First-principles data

According to MACE-MPA-0+D3(BJ) (machine-learned potential), BaSc2SnO6 (R32) has a cell volume V (hexagonal axes, 30 atoms) of 411.6 Å³.
According to PBEsol, ordered Sc2Se1.5Te1.5 (C2) has a cell volume V (20 atoms) of 501.8 Å³ and a volume per atom of 25.09 Å³.
According to AM05, Mg4PdAg (P4/mmm) has a cell volume V of 111.1 Å³ and a number of atoms in the cell of 6.
According to PW91, WTiCAl (R3m) has a cell volume V (hexagonal axes) of 166.0 Å³ and a number of atoms in the cell of 12.